Crystal, Theory, Remark, Hole barrier [eV]
HfSr on amorphous ZrO2, r2SCAN with HSE06 band edges, a learned potential made the glass; doubtful, 4.35